Formula  Symmetry  Case  Method  Remark  Result
CaAu4Ga2  I4/mmm  -  r²SCAN  -  spectral reflectance R(λ) at 450 nm 67 %; spectral reflectance R(λ) at 550 nm 75 %; spectral reflectance R(λ) at 633 nm 76 %; spectral reflectance R(λ) at 650 nm 76 %
Mo2Ir2PtB5  Imm2  -  r²SCAN  -  ratio of absorption cross-section to particle volume for a small sphere suspended in water at wavelengths of 400 to 700 nm 12 μm²/μm³; ratio of absorption cross-section to particle volume for a small sphere suspended in water at wavelengths of 700 to 1350 nm 4.9 μm²/μm³
AlBP2  Pmn2_1  -  LDA  -  computed band-gap energy 0.44 eV
HfZrS3Se  Cm  -  r²SCAN+D3(BJ)  -  m_h* (harmonic average over directions) 0.745 m_0
Ag4PbCl6  Cm  -  r²SCAN+rVV10 shifted to the HSE06 gap  -  refractive index along the b axis at 589 nm 2.13; n (λ = 589 nm, E nearly ⊥ ab) 2.17; refractive index for 589 nm light polarised at an angle of 4° to the a-axis 2.21
CaSiF6  Fm-3m  -  GGA-PBEsol  -  computed largest energy gap near the Fermi level 7.525 eV; computed HOMO-LUMO gap 7.525 eV
La0.762Y0.238OF  P4/nmm  random-alloy phase  r²SCAN  -  mixing energy 15.7 meV per atom; regular-solution coefficient of the mixing energy 0.259 eV per shared site; ρ 5.80 g/cm³; relative volume of mixing ΔV_mix/V_Vegard 0.2 %
Ba2BiInSe5  Cmc2_1  Sn incorporated on the Bi sublattice  HSE  further charges may be stable  transition level (+1/-1) above E_v 1.01 eV; transition level (+1/-1) below E_c 0.77 eV
Sc3Ni8Pt  R3m  -  r²SCAN  -  magnetization M 0.14 μ_B/atom
Ga2Te3  I4_1md  hole transport  HSE06 with spin–orbit coupling  -  Seebeck coefficient α for a doping density of 1e+18/cm³ at 900 K 583 uV/K; Seebeck coefficient α for a doping density of 1e+19/cm³ at 900 K 388 uV/K; Seebeck coefficient α for a doping density of 1e+20/cm³ at 900 K 215 uV/K; Seebeck coefficient α for a doping density of 1e+21/cm³ at 900 K 89 uV/K
Pt6GeSi2  Fmmm  (001) biaxial strain, ε = -0.8%  GGA-PBEsol  -  computed band-gap energy 0.00 eV
YSc4Cu5  P4/mmm  -  r²SCAN  -  width of the hyperbolic region 0.00 eV; average interband ε₂ between 800 and 2500 nm 27